Simulation summary

compound; space group; theory; ΔEf [eV atom⁻¹]
SnCl3; C2; r2SCAN+rVV10; -1.18
LaHTe; P-6m2; r2SCAN; -1.49
Pt3CuAl8; I4/mmm; LDA; -0.73
Zr5Ir3H; P63/mcm; r2SCAN; -0.80
Na2CaO; P4/nmm; r2SCAN; -1.53
diiodine tetroxide (IO2); C2; r2SCAN+rVV10; -0.14
ZnAl2; P-3m1; r2SCAN; 0.02
Rb2YInF6; Fm-3m; r2SCAN+rVV10; -3.27